DFT results

* ScNi2 (Fd-3m): DFT (PBE) net magnetization 0.00 μB/atom
* Al1 In1 Li2 S4 (I-4): r2SCAN meta-GGA net magnetization 0.00 μB/atom
* As1 Ru1 Zr1 (P-62m): r2SCAN meta-GGA net magnetization 0.00 μB/atom
* Ag1 Cs3 O1 (Pm-3m): r2SCAN meta-GGA net magnetization 0.00 μB/atom
* B3 La2 Na3 O9 (Amm2): DFT (PBE) net magnetization 0.00 μB/atom
* Au3 P5 Si3 (Cm): r²SCAN+rVV10 net magnetization 0.00 μB/atom
* Pd1 Ti3 (Pm-3n): r2SCAN meta-GGA (remark: the magnetic order is undecided) net magnetization 0.13 μB/atom
* Y4NiPt3 (Pm): r2SCAN meta-GGA net magnetization 0.00 μB/atom
* Co1 H5 La1 (Immm): r²SCAN+rVV10 net magnetization 0.00 μB/atom
* As2S3 (P21): r²SCAN+rVV10 net magnetization 0.00 μB/atom
* Mg1 Nb1 Ni2 Sb2 (P-4m2): r2SCAN meta-GGA net magnetization 0.00 μB/atom
* Al1 Ca2 Na5 O16 P4 (Cc): r2SCAN meta-GGA net magnetization 0.00 μB/atom
* Co2 Cu2 Ni1 (Immm): DFT (PBEsol) net magnetization 0.71 μB/atom
* As3 H1 Si5 (P21/m): r²SCAN+rVV10 net magnetization 0.00 μB/atom
* OsIrZn2 (P63/mmc): r2SCAN meta-GGA net magnetization 0.00 μB/atom
* Fe2 Na1 O3 (Pc): r²SCAN+U net magnetization 0.00 μB/atom
* Zn3SiAs2Te2 (C2): r²SCAN+rVV10 net magnetization 0.00 μB/atom
* Ca2H2Br (P-3m1): r²SCAN+rVV10 net magnetization 0.11 μB/atom
* manganese(III) sulphate (R-3): r2SCAN meta-GGA net magnetization 0.00 μB/atom
* Li3Os3PdO8 (R-3m): r2SCAN meta-GGA net magnetization 0.20 μB/atom
* LiOsAl2 (P4/mmm): DFT (PBEsol) net magnetization 0.00 μB/atom
* HfGeTe (P4/nmm): rev-vdW-DF2 net magnetization 0.00 μB/atom
* Cu4 Os3 Ti5 (P4/mmm): DFT (PBE) net magnetization 0.00 μB/atom
* Zr3Pb (I4/mmm): r2SCAN meta-GGA net magnetization 0.00 μB/atom
* Cu1 Fe1 La1 Ni3 (P-6m2): r2SCAN meta-GGA net magnetization 0.62 μB/atom
* Ti2Nb2AlC3 MAX phase: r2SCAN meta-GGA net magnetization 0.00 μB/atom
* cinnabar-type mercury oxide: r2SCAN meta-GGA net magnetization 0.00 μB/atom
* K1 Mn2 P2 Rb1 (P4mm): r2SCAN meta-GGA net magnetization 0.00 μB/atom
* S3 Ti1 Tl2 (P21/m): r2SCAN meta-GGA net magnetization 0.00 μB/atom
* Cs2ZnO2 (I4/mmm): r2SCAN meta-GGA net magnetization 0.00 μB/atom
* Cu2 Fe2 Mn2 Pb1 S7 (C2): r2SCAN meta-GGA net magnetization 0.00 μB/atom
* Cl1 Ra2 Sb1 (Fm-3m): HSEsol net magnetization 0.00 μB/atom